First-principles data

We ran r2SCAN on cubic Mn1 Na1 Se2 (Fd-3m, no. 227) and found that its density is 4.63 g/cm³, its energy above competing phases is 26 meV/atom, its cohesive energy is 3.32 eV/atom and its states at Fermi level is 0.54 per eV per atom.
Measurements on PbS (phase not stated) find a density of 7500 kg/m³ (cubic). When tetragonal lead sulfide (I4/mmm, no. 139) is calculated with r2SCAN+rVV10 (remark: elastically unstable), the density is 6.98 g/cm³.